1. Sn₆SiGe₃ (space group Pm): PET-OMat-S (machine-learned potential) conventional cell volume 618.4 Å³, number of formula units Z 2
2. ZrTe₅ (zirconium pentatelluride) (space group Cmcm): r²SCAN+D3(BJ) conventional cell volume 810.5 Å³, number of atoms in the cell 24
3. wurtzite aluminium nitride (space group P6₃mc): MACE-MPA-0 (machine-learned potential) conventional cell volume (4 atoms) 42.71 Å³
4. ordered CuIn₀.₅Ga₀.₅S₂ (space group I-42m): DFT-PBEsol conventional cell volume 311.5 Å³, number of atoms in the cell 16
5. KSc₄O₆ (space group P2₁/m): DFT-r2SCAN conventional cell volume (Z = 2) 311.1 Å³
6. InSnS₂Cl (space group Pnma): r²SCAN+rVV10 conventional cell volume 503.0 Å³, number of formula units Z 4, volume per atom 25.15 Å³
7. NbAg (space group R-3m): PET-OMAD-S (machine-learned potential) conventional cell volume (hexagonal axes, 6 atoms) 102.2 Å³, volume per atom 17.04 Å³
8. MgZn2S3 (space group Imm2): PET-OMAD-S (machine-learned potential) conventional cell volume (Z = 2) 243.5 Å³